Computed values

Calculations on Ag5 Bi1 Sc6 (space group Immm) with r2SCAN yield an elastic constant C$_{44}$ of 39.1 GPa, an elastic constant C$_{55}$ of 12.1 GPa and an elastic constant C$_{66}$ of 47.0 GPa.

With r2SCAN+rVV10, we obtain for As1 Sb2 Sn6 Te3 (space group C2/m) a main component V$_{zz}$ of the EFG tensor at As of 1.29 ×10²¹ V/m², an arsenic electric field gradient (EFG) asymmetry parameter of 0.55, a size of the As NMR quadrupolar coupling C$_Q$ of 9.67 MHz and a maximum arsenic nuclear quadrupole resonance (NQR) frequency of 5.07 MHz.

With r2SCAN, we obtain for the $\mathrm{Ti_{Ta}}$ defect in amorphous TaO (atomic ratio Ta:O = 28.6:71.4) (site-averaged, E$_F$ at the VBM, referenced to ω-Ti and bcc Ta) (remark: the same calculation in HSE06 failed its lab check; a learned potential made the glass) an E$_f$ (q = 0) of 1.89 eV, an E$_f$ (q = -1) of 2.23 eV, an E$_f$ (q = -2) of 5.97 eV and an E$_f$ (q = -3) of 9.93 eV.

Calculations on Ba3 Mg3 Sn8 (space group Immm) with r2SCAN yield a minimum Sn–Sn interatomic distance of 2.92 Å, a distance between the nearest magnesium and tin atoms of 2.99 Å and a distance between the nearest barium and tin atoms of 3.64 Å.

Calculations on Cu2ZnSiS3Se (space group Cm) with PBEsol yield a calculated minimum direct band gap of 1.011 eV.

Calculations on Sb1 Zn8 (space group I4/mmm) with r2SCAN (remark: elastically unstable) yield an elastic constant C$_{11}$ of 45.6 GPa, an elastic constant C$_{12}$ of 132 GPa, an elastic constant C$_{13}$ of 47.6 GPa, an elastic constant C$_{33}$ of 125 GPa, an elastic constant C$_{44}$ of -12.0 GPa and an elastic constant C$_{66}$ of 33.7 GPa.

With r2SCAN+rVV10, we obtain for Bi2 S1 Y3 (space group P$\bar{3}$m1) a CIE L* of 69, an a* of -1, a b* of -1 and a CIELAB chroma C* of 1.

Calculations on HoPdGa2 (space group Cmcm) with r2SCAN yield a main component V$_{zz}$ of the EFG tensor at Pd of -4.03 ×10²¹ V/m², a palladium electric field gradient (EFG) asymmetry parameter of 0.88, a size of the Pd NMR quadrupolar coupling C$_Q$ of 64.2 MHz, a maximum palladium nuclear quadrupole resonance (NQR) frequency of 17.3 MHz, a main component V$_{zz}$ of the EFG tensor at Ga of 3.80 ×10²¹ V/m² and a gallium electric field gradient (EFG) asymmetry parameter of 0.26.

With r2SCAN, we obtain for Fe1 Ru3 Si2 (space group P4/mmm) a DOS at E$_F$ of 0.31 per eV per atom.

Calculations on BaAu2Zn9 (space group I41/amd) with r2SCAN yield a main component V$_{zz}$ of the EFG tensor at Ba of -0.75 ×10²¹ V/m², a barium electric field gradient (EFG) asymmetry parameter of 0.00, a size of the Ba NMR quadrupolar coupling C$_Q$ of 4.29 MHz and a maximum barium nuclear quadrupole resonance (NQR) frequency of 2.15 MHz.

Calculations on Co1 Pt1 Ti1 (space group Cmcm) with r2SCAN yield a (ρλ)_max (worst transport axis) of 43.9 ×10⁻¹⁶ Ω m².

Calculations on RbSm(CO3)2 (space group C2/c) with DD-RSH-CAM (remark: 4f levels left out) yield a calculated VBM–CBM gap of 8.99 eV.